Crystal; Symmetry; Functional; Remark; Result
GaInSSe; P63mc; rVV10; -; "conventional cell volume 212.0 Å³; number of formula units Z 2"
GaInNAs; P3m1; PBE; -; "cell volume V 78.98 Å³; number of formula units Z 1"
strontium calcium nitride (Sr2Ca7N6); Cm; r2SCAN; -; unit-cell volume (30 atoms) 541.8 Å³
GaInAsP; P3m1; PET-MAD-S 1.6 (machine-learned potential); -; "cell volume 97.13 Å³; number of atoms in the cell 4; volume per atom 24.28 Å³"
LuPtSn intermetallic; P-62m; PBE; -; "volume of the conventional unit cell 191.4 Å³; number of atoms in the cell 9"
Nb2MoRu3Si3; Amm2; r2SCAN; -; volume of the conventional unit cell (18 atoms) 260.2 Å³
In3CrF6; R-3; r2SCAN+U; -; "unit cell volume (hexagonal axes, Z = 6) 987.6 Å³; volume per atom 16.46 Å³"
NiPt3Be2 intermetallic; Cmcm; r2SCAN; -; "unit cell volume 288.2 Å³; number of atoms in the cell 24; volume per atom 12.01 Å³"
strontium niobium oxide (SrNb2O4); Pbcm; r2SCANh; -; unit cell volume (Z = 4) 372.4 Å³
CdRb2GeTe4; I-42m; r2SCAN+rVV10; -; "unit-cell volume 557.0 Å³; number of atoms in the cell 16"
ordered Mo0.5W0.5O3; P4mm; PET-OMAD-S (machine-learned potential); -; "unit cell volume (8 atoms) 111.5 Å³; volume per atom 13.94 Å³"
Ta4Ni11; C2/m; PBE; -; "unit cell volume 376.5 Å³; number of formula units Z 2; volume per atom 12.55 Å³"
GeBi2Se; I4/mmm; r2SCAN+D4; -; "unit cell volume 223.8 Å³; number of formula units Z 2; volume per atom 27.98 Å³"
Sr2SCl2; P-3m1; PET-OMAD-S+D3(BJ) (machine-learned potential); -; "unit cell volume 131.5 Å³; number of atoms in the cell 5; volume per atom 26.31 Å³"
Cr2Na2B2O7; P21/m; PBE+U; -; "volume of the conventional unit cell 298.5 Å³; number of formula units Z 2"
AsNiO3; R-3c; MACE-MPA-0 (machine-learned potential); "not the ground state; doubtful: it relaxed to a cell whose proportions differ from the given one's by over 8%"; "unit cell volume (hexagonal axes) 341.3 Å³; number of formula units Z 6; volume per atom 11.38 Å³"
B2 RuSc; -; PBE; -; "volume of the unit cell (2 atoms) 33.04 Å³; volume per atom 16.52 Å³"
laitakarite (Bi4Se3); R-3m; LDA; -; conventional cell volume (hexagonal axes, Z = 3) 610.0 Å³
H6O2ICl; R3m; LDA; doubtful: it relaxed to a cell whose proportions differ from the given one's by over 8%; "unit cell volume (hexagonal axes, Z = 3) 373.3 Å³; volume per atom 12.44 Å³"
Ga2SiSe4; I222; r2SCAN+rVV10; -; "unit cell volume 361.2 Å³; number of atoms in the cell 14"
C16H12Cl2F2N2; P21/c; r2SCAN+rVV10; -; "unit cell volume 701.1 Å³; number of atoms in the cell 68; volume per atom 10.31 Å³"
fcc rhodium; -; SCAN; -; "cell volume 54.31 Å³; number of atoms in the cell 4; volume per atom 13.58 Å³"
silver chromium sulfide (AgCr5S8); P21/m; r2SCAN; -; "volume of the conventional unit cell 511.0 Å³; number of formula units Z 2"
NbTa2Se6H3; Cm; SevenNet-0+D3(BJ) (machine-learned potential); -; "volume of the conventional unit cell 436.6 Å³; number of atoms in the cell 24"